First-principles data

| Compound | Space group | Case | experiment | Functional | Energy of formation [eV per atom] |
|---|---|---|---|---|---|
| orthorhombic Tl2Ag2SnS4 | Ibam | - | - | r2SCAN+rVV10 | -0.38 |
| α-ZnCl2 | - | without spin polarization | ZnCl2 (α, I-42d): formation enthalpy = -415.3 kJ/mol (298 K) | DFT-r2SCAN | -1.38 |